DFT results

With DFT-r2SCAN, we obtain for Al2MgSiF12 (space group R-3) a unit cell volume (hexagonal axes, Z = 3) of 518.4 Å³.

Calculations on Er2Ni2Sn (space group P4/mbm) with DFT-PBEsol yield a unit cell volume of 185.2 Å³ and a number of formula units Z of 2.

With DFT-PBE, we obtain for HfSiO4 (space group I41/amd) a unit cell volume (24 atoms) of 265.1 Å³.

With r2SCAN+rVV10, we obtain for C18H48GeSi4 (space group R3) a unit cell volume (hexagonal axes) of 1883 Å³, a number of formula units Z of 3 and a volume per atom of 8.840 Å³.

Calculations on PbGe9 (space group Cm) with DFT-PBEsol yield a unit cell volume (Z = 2) of 494.6 Å³.

Calculations on Pt5Ta (space group C2/m) with DFT-r2SCAN yield a unit cell volume (Z = 2) of 186.2 Å³.

Calculations on Ti5NbC3N3 (space group P3m1) with GFN1-xTB (tight binding) yield a unit cell volume of 107.7 Å³, a number of formula units Z of 1 and a volume per atom of 8.975 Å³.

With vdW-DF3-opt2, we obtain for Cd2BeO3 (space group Imm2) a unit cell volume (12 atoms) of 150.3 Å³.